Simulation summary

When SiGe₇ (P4̄m2) is calculated with HISS, the volume of the conventional unit cell (8 atoms) is 176.7 Å³.

When ScSbO₄ (Cmmm) is calculated with PET-OMat-S (machine-learned potential), the volume of the conventional unit cell is 147.2 Å³ and the number of formula units Z is 2.